## uranium molybdenum carbide (UMoC2) (No. 62), (100)-oriented surface, outermost layer UMo, subsurface C
DFT (r2SCAN) results
shift of the outer U atoms toward the vacuum, relative to the slab midplane: -0.08 Å
shift of the outer Mo atoms toward the vacuum, relative to the slab midplane: -0.20 Å